DFT results

| Compound | Symmetry | Theory | Wavenumber of the softest optical mode at Γ across the two spin configurations [1/cm] |
|---|---|---|---|
| Rb3Cu2MgF9 | Cmcm, #63 | r2SCAN | -50 |